Computed values

When trigonal BaRhV2O8 [P-3, #147] is calculated with r²SCAN (remark: has imaginary modes; may be too low, without LO-TO splitting), the highest lattice vibrational frequency is 937 1/cm.
We ran r²SCAN+rVV10 on kesterite AgCuZnSnSe4 (remark: may be too low, without LO-TO splitting) and found that its highest lattice vibrational frequency is 232 1/cm.
We ran r²SCAN on orthorhombic Ca3PbH2 [Cmcm, #63] and found that its highest lattice vibrational frequency is 1118 1/cm, its frequency of the highest longitudinal optical (LO) mode at the Γ point is 1118 1/cm, its centroid of the phonon DOS is 414 1/cm, its Θ_D from the first moment of the phonon DOS is 795 K, its largest phonon band gap is 620 1/cm and its energy of zero-point lattice vibrations is 77.0 meV/atom.
We ran r²SCAN+rVV10 on rhombohedral CaYAsSe [R3m, #160] and found that its highest lattice vibrational frequency is 265 1/cm, its frequency of the highest longitudinal optical (LO) mode at the Γ point is 265 1/cm, its centroid of the phonon DOS is 154 1/cm, its Θ_D from the first moment of the phonon DOS is 295 K, its largest phonon band gap is 0 1/cm and its energy of zero-point lattice vibrations is 28.6 meV/atom.
We ran r²SCAN+U on tetragonal Li3UO4 [I4/mmm, #139] and found that its highest lattice vibrational frequency is 770 1/cm, its frequency of the highest longitudinal optical (LO) mode at the Γ point is 770 1/cm, its centroid of the phonon DOS is 315 1/cm, its Θ_D from the first moment of the phonon DOS is 605 K, its largest phonon band gap is 50 1/cm and its energy of zero-point lattice vibrations is 58.6 meV/atom.
We ran r²SCAN+rVV10 on monoclinic RbSb2F7 [P21/c, #14] and found that its highest lattice vibrational frequency is 572 1/cm, its centroid of the phonon DOS is 226 1/cm, its Θ_D from the first moment of the phonon DOS is 434 K, its largest phonon band gap is 16 1/cm, its energy of zero-point lattice vibrations is 42.1 meV/atom and its specific heat at constant volume at 298 K is 0.475 kJ/(kg K).
When orthorhombic Ni3(BO3)2 (trinickel diborate) [Pnnm, #58] is calculated with r²SCAN+U, the highest lattice vibrational frequency is 1390 1/cm, the frequency of the highest longitudinal optical (LO) mode at the Γ point is 1390 1/cm, the centroid of the phonon DOS is 507 1/cm, the Θ_D from the first moment of the phonon DOS is 972 K, the largest phonon band gap is 229 1/cm and the energy of zero-point lattice vibrations is 94.2 meV/atom.
We ran r²SCAN on orthorhombic ZrMnSi [Pnma, #62] (remark: may be too low, without LO-TO splitting) and found that its highest lattice vibrational frequency is 388 1/cm.
We ran r²SCAN on trigonal ordered In0.25Ga0.75N [P3m1, #156] and found that its highest lattice vibrational frequency is 735 1/cm, its frequency of the highest longitudinal optical (LO) mode at the Γ point is 735 1/cm, its centroid of the phonon DOS is 391 1/cm, its Θ_D from the first moment of the phonon DOS is 750 K, its largest phonon band gap is 180 1/cm and its energy of zero-point lattice vibrations is 72.8 meV/atom.
When C6H4Cl2MnN2 [P21/c] is calculated with r²SCAN+rVV10, the highest lattice vibrational frequency is 3220 1/cm, the centroid of the phonon DOS is 897 1/cm, the Θ_D from the first moment of the phonon DOS is 1721 K, the largest phonon band gap is 875 1/cm, the energy of zero-point lattice vibrations is 166.8 meV/atom and the specific heat at constant volume at 298 K is 0.813 kJ/(kg K).
When rhombohedral Ag7SiF12 [R-3, #148] is calculated with r²SCAN (remark: has imaginary modes; may be too low, without LO-TO splitting), the highest lattice vibrational frequency is 721 1/cm.
We ran r²SCAN+U on orthorhombic AgCoPdO4 [Imma, #74] and found that its highest lattice vibrational frequency is 650 1/cm, its frequency of the highest longitudinal optical (LO) mode at the Γ point is 649 1/cm, its centroid of the phonon DOS is 383 1/cm, its Θ_D from the first moment of the phonon DOS is 734 K, its largest phonon band gap is 0 1/cm and its energy of zero-point lattice vibrations is 71.2 meV/atom.
We ran r²SCAN on Mg4IrPdSi2 [P-6m2] and found that its highest lattice vibrational frequency is 394 1/cm, its centroid of the phonon DOS is 225 1/cm, its Θ_D from the first moment of the phonon DOS is 431 K, its largest phonon band gap is 0 1/cm, its energy of zero-point lattice vibrations is 41.8 meV/atom and its specific heat at constant volume at 298 K is 0.396 kJ/(kg K).
We ran r²SCAN+U on trigonal LaCrTeO6 [P-31c, #163] and found that its highest lattice vibrational frequency is 730 1/cm, its centroid of the phonon DOS is 381 1/cm, its Θ_D from the first moment of the phonon DOS is 731 K, its largest phonon band gap is 66 1/cm, its energy of zero-point lattice vibrations is 70.9 meV/atom and its specific heat at constant volume at 298 K is 0.400 kJ/(kg K).
When Zr2InC MAX phase [P63/mmc] is calculated with r²SCAN, the highest lattice vibrational frequency is 582 1/cm, the centroid of the phonon DOS is 257 1/cm, the Θ_D from the first moment of the phonon DOS is 493 K, the largest phonon band gap is 219 1/cm, the energy of zero-point lattice vibrations is 47.8 meV/atom and the specific heat at constant volume at 298 K is 0.275 kJ/(kg K).
We ran r²SCAN on Eu2(CN2)Cl2 [C2/m] and found that its highest lattice vibrational frequency is 2099 1/cm, its frequency of the highest longitudinal optical (LO) mode at the Γ point is 2099 1/cm, its centroid of the phonon DOS is 349 1/cm, its Θ_D from the first moment of the phonon DOS is 670 K, its largest phonon band gap is 733 1/cm and its energy of zero-point lattice vibrations is 64.9 meV/atom.